Calculated properties

1. TaPt4Ni4 (space group I4/mmm): EAM (force field) volume of the unit cell 239.7 Å³, number of formula units Z 2
2. HoIn2O4Cl (space group P4/mmm): DFT (r2SCAN) (remark: doubtful: the cell isn't fully relaxed) unit cell volume (8 atoms) 128.6 Å³
3. YMgZn4 (space group P6/mmm): DFT (r2SCAN) unit cell volume (Z = 1) 109.1 Å³
4. Tl2PtI6 (space group P2_1/c): r2SCAN+rVV10 unit cell volume (Z = 2) 648.0 Å³
5. Cs2KCrCl6 (space group Fm-3m): r2SCAN+U conventional cell volume (Z = 4) 1220 Å³
6. Al6N5As (space group Cm): PET-OMat-S (machine-learned potential) cell volume V 293.5 Å³, number of atoms in the cell 24
7. LiBa4AuC2O10 (space group I-42m): hybrid DFT (HSE06) conventional cell volume 525.3 Å³, number of formula units Z 2
8. Al3PAs2 (space group P3m1): PET-OMAD-S (machine-learned potential) volume of the unit cell 264.5 Å³, number of atoms in the cell 12
9. OsSi2P4 (space group Cmc21): DFT (r2SCAN) unit cell volume 459.5 Å³, number of atoms in the cell 28
10. MoSi2-type HfPd2: DFT (r2SCAN) unit cell volume 101.2 Å³, number of atoms in the cell 6, volume per atom 16.86 Å³
11. ReRh2 (space group Cmcm): SevenNet-0 (machine-learned potential) unit cell volume 172.9 Å³, number of atoms in the cell 12
12. delta-WN: PET-OMat-S (machine-learned potential) volume of the conventional unit cell 20.73 Å³, number of atoms in the cell 2
13. NiPdSi2 (space group P21): DFT-PBEsol cell volume 100.9 Å³, number of atoms in the cell 8, volume per atom 12.62 Å³
14. Fe4Se3F5 (space group Cmcm): PET-OMat-S (machine-learned potential) (remark: not the ground state; doubtful: it relaxed to a cell whose proportions differ from the given one's by over 8%) cell volume V (Z = 4) 854.0 Å³
15. NaTl-type NaIn: DFT (LDA) cell volume 364.5 Å³, number of atoms in the cell 16, volume per atom 22.78 Å³
16. Ga4PAs2Sb (space group R3m): PET-OMAD-S (machine-learned potential) unit cell volume (hexagonal axes) 561.3 Å³, number of atoms in the cell 24, volume per atom 23.39 Å³